Fe4Al3Ge (space group No. 123); DFT (PBEsol); unit-cell volume (8 atoms): 91.72 Å³
Ca2NiPt4Ga3 (space group No. 115); DFT (r2SCAN); unit-cell volume: 180.3 Å³; number of formula units Z: 1; volume per atom: 18.03 Å³
La16Ga15AlO48 (space group No. 148); hybrid DFT (HSE06); unit-cell volume (hexagonal axes, 240 atoms): 2806 Å³
VBiO3 (space group Pm-3m); AM05 (remark: not the ground state; doubtful); unit-cell volume: 56.95 Å³; number of formula units Z: 1
niningerite (MgS); DFT (LDA); unit-cell volume: 135.0 Å³; number of atoms in the cell: 8
Cs2AgIrF6 (space group No. 225); DFT (r2SCAN); unit-cell volume: 704.4 Å³; number of formula units Z: 4
AgHF2 (space group No. 166); DFT (PBE); unit-cell volume (hexagonal axes, 12 atoms): 179.7 Å³
Ni2SbTe2 (space group P63/mmc); DFT (r2SCAN); unit-cell volume (10 atoms): 217.3 Å³
Ni4Cu5Al3 (space group No. 156); MACE-MPA-0 (machine-learned potential); unit-cell volume: 143.0 Å³; number of formula units Z: 1
CaMgTi4O8 (space group No. 38); DFT (r2SCAN); unit-cell volume: 286.2 Å³; number of formula units Z: 2
CrSi4O11 (space group P21); r2SCAN+U+rVV10; unit-cell volume: 520.0 Å³; number of atoms in the cell: 32
Ta2Pb (space group No. 139); hybrid DFT (HSE06); unit-cell volume (6 atoms): 117.7 Å³
Pd3AgCu2Au2 (space group No. 160); EAM (force field); unit-cell volume (hexagonal axes, 24 atoms): 361.5 Å³
AgAu4Sn (space group No. 216); DFT (PBEsol); unit-cell volume (Z = 4): 460.4 Å³
Fe (space group Fm-3m); DFT (PBE) (remark: doubtful); unit-cell volume (4 atoms): 41.26 Å³; volume per atom: 10.32 Å³
tetragonal WSi2 (space group I4/mmm); AM05; unit-cell volume (Z = 2): 79.90 Å³; volume per atom: 13.32 Å³
SbF3 (space group No. 160); r2SCAN+rVV10; unit-cell volume (hexagonal axes, 12 atoms): 189.8 Å³
SnGe (space group P63mc); DFT (r2SCAN); unit-cell volume: 115.0 Å³; number of formula units Z: 2
ScZn3GaS6 (space group R3m); DFT (PBEsol); unit-cell volume (hexagonal axes, Z = 3): 653.3 Å³; volume per atom: 19.80 Å³
Ga2NP (space group No. 156); DFT (r2SCAN); unit-cell volume (Z = 1): 62.40 Å³
Al2Nb6O11 (space group P-3m1); hybrid DFT (HSE06); unit-cell volume: 220.0 Å³; number of formula units Z: 1
LaPtSbO6 (space group No. 149); DFT (r2SCAN); unit-cell volume: 125.6 Å³; number of formula units Z: 1; volume per atom: 13.95 Å³
Pt3AgRu4 (space group No. 10); DFT (PBEsol); unit-cell volume: 114.7 Å³; number of formula units Z: 1; volume per atom: 14.34 Å³
Cd15Zn16AlPTe31 (space group No. 8); HSEsol; unit-cell volume: 3892 Å³; number of atoms in the cell: 128